## LaPd3In6 [Pmmn, No. 59]
r²SCAN results
volume of the conventional unit cell (Z = 2): 442.2 Å³

## NbGe5 [Pmma, No. 51]
r²SCAN results
volume of the conventional unit cell (12 atoms): 231.0 Å³

## scandium monosulphide (ScS) [P6_3/mmc, No. 194]
HSE results
volume of the conventional unit cell: 71.29 Å³
number of formula units Z: 2

## BaWC2 [P1, No. 1]
r2SCAN+rVV10 results
volume of the conventional unit cell (Z = 8): 612.8 Å³

## Ba5Mg [P-62m]
r²SCAN results
volume of the conventional unit cell: 328.6 Å³
number of formula units Z: 1
volume per atom: 54.77 Å³

## TaNbWMo [P4222]
PET-OMat-S (machine-learned potential) results
volume of the conventional unit cell: 272.1 Å³
number of atoms in the cell: 16

## Ag2Li3F5 [I4/mmm]
DFT-LDA results
volume of the conventional unit cell (20 atoms): 198.7 Å³
volume per atom: 9.934 Å³

## ZnGeWO6 [P312, No. 149]
r2SCAN+rVV10 results
volume of the conventional unit cell: 89.28 Å³
number of formula units Z: 1

## Ni3AuN [Pm-3m, No. 221]
r²SCAN results
volume of the conventional unit cell: 54.90 Å³
number of atoms in the cell: 5
volume per atom: 10.98 Å³

## TaNb5Mo4Rh2 [I4/mmm, No. 139]
PET-MAD-S 1.6 (machine-learned potential) results
volume of the conventional unit cell (24 atoms): 396.0 Å³

## Au3Sb [I4/mmm]
PET-OMat-S (machine-learned potential) results
volume of the conventional unit cell: 159.1 Å³
number of atoms in the cell: 8

## strontium dialuminate (SrAl4O7) [C2/c, No. 15]
GGA-PBEsol results
volume of the conventional unit cell: 628.4 Å³
number of formula units Z: 4

## V5O4 [C2/m, No. 12]
r²SCAN results
volume of the conventional unit cell: 180.7 Å³
number of atoms in the cell: 18

## Fe4Pt3Pd2 [C2/m, No. 12]
MACE-MPA-0 (machine-learned potential) results
volume of the conventional unit cell: 256.6 Å³
number of atoms in the cell: 18

## plumbous bromide (PbBr2) [R-3m, No. 166]
rev-vdW-DF2 results
volume of the conventional unit cell (hexagonal axes): 320.0 Å³
number of formula units Z: 3

## AgAlPt3O8 [R3m, No. 160]
GGA-PBEsol results
volume of the conventional unit cell (hexagonal axes): 456.8 Å³
number of atoms in the cell: 39

## Rb2Rh2USe6 [C2/m, No. 12]
r2SCAN+rVV10 results
volume of the conventional unit cell: 593.8 Å³
number of formula units Z: 2

## Hg2Zn3SSe4 [R3m, No. 160]
GGA-PBEsol results
volume of the conventional unit cell (hexagonal axes, 30 atoms): 727.4 Å³

## In3GaSb4 [Amm2, No. 38]
MACE-MPA-0 (machine-learned potential) results
volume of the conventional unit cell: 551.8 Å³
number of formula units Z: 2

## Hf4InC2As [P-6m2, No. 187]
r²SCAN results
volume of the conventional unit cell: 133.4 Å³
number of atoms in the cell: 8

## CdHg3Se4 [I-42m, No. 121]
Stillinger-Weber (force field) results
volume of the conventional unit cell: 448.5 Å³
number of formula units Z: 2
volume per atom: 28.03 Å³

## CsAu2P [Cmcm, No. 63]
GGA-PBEsol results
volume of the conventional unit cell (16 atoms): 494.9 Å³

## Pb6CdTe7 [I4/mmm, No. 139]
MACE-MPA-0 (machine-learned potential) results
volume of the conventional unit cell: 966.7 Å³
number of atoms in the cell: 28

## C18H22CuN4O6 [P-1, No. 2]
r2SCAN+rVV10 results
volume of the conventional unit cell: 465.1 Å³
number of atoms in the cell: 51